Calculated properties

Task: estimate the r²SCAN+rVV10 result for La2Ac3Te3 (space group P63/mcm).
Answer: cell volume V (16 atoms) 547.4 Å³

Task: estimate the r2SCAN meta-GGA result for InAlAsSb (space group P4/mmm).
Answer: cell volume V 93.89 Å³, number of formula units Z 1 and volume per atom 23.47 Å³

Q: What does r2SCAN meta-GGA give for Sn3Ge2C3 (space group R3m)?
A: The cell volume V (hexagonal axes, Z = 3) is 424.8 Å³.

Task: estimate the PET-OMat-S (machine-learned potential) result for Zr3Zn4In2 (space group C2/m).
Answer: cell volume V 343.0 Å³ and number of formula units Z 2

Task: estimate the r2SCAN meta-GGA result for LiNi3SiB (space group P6/mmm).
Answer: cell volume V (12 atoms) 136.1 Å³ and volume per atom 11.34 Å³

Task: estimate the r²SCAN+rVV10 result for KNi2S2 (space group I4/mmm).
Answer: cell volume V 176.5 Å³, number of atoms in the cell 10 and volume per atom 17.65 Å³

Task: estimate the SevenNet-0 (machine-learned potential) result for cerium disulfide (space group Fm-3m).
Answer: cell volume V (12 atoms) 282.7 Å³ and volume per atom 23.56 Å³

Task: estimate the HSE06 hybrid DFT result for La10MgTi7O30 (space group P3).
Answer: cell volume V (Z = 1) 589.4 Å³

Q: What does GFN1-xTB (tight binding) give for Mo2CoS4 (space group C2/m)?
A: The cell volume V (14 atoms) is 224.1 Å³.

Task: estimate the GGA-PBEsol result for SrCd2As2 (space group P-3m1).
Answer: cell volume V 125.7 Å³, number of formula units Z 1 and volume per atom 25.13 Å³

Q: What does r2SCAN meta-GGA give for In2Ga2PAs3 (space group R3m)?
A: The cell volume V (hexagonal axes) is 598.5 Å³ and the number of formula units Z is 3.

Task: estimate the SevenNet-l3i5+D3(BJ) (machine-learned potential) result for Ag2Bi2O2SSe (space group P4mm).
Answer: cell volume V (8 atoms) 144.5 Å³ and volume per atom 18.06 Å³

Task: estimate the r2SCAN meta-GGA result for La3Rh2Sb3 (space group R-3m).
Answer: cell volume V (hexagonal axes) 663.1 Å³ and number of atoms in the cell 24

Task: estimate the GGA-PBEsol result for CsRbLiBi (space group P21/m).
Answer: cell volume V (Z = 2) 334.1 Å³

Q: What does r2SCAN meta-GGA give for Ti5Cr (space group P-1)?
A: The cell volume V (Z = 1) is 96.90 Å³ and the volume per atom is 16.15 Å³.

Task: estimate the r2SCAN meta-GGA result for Ba2BeTiO5 (space group Imm2).
Answer: cell volume V (36 atoms) 475.6 Å³ and volume per atom 13.21 Å³